formula  space group  functional  calculated band gap [eV]
LiNbPtZn  F4̄3m  LAK  0.7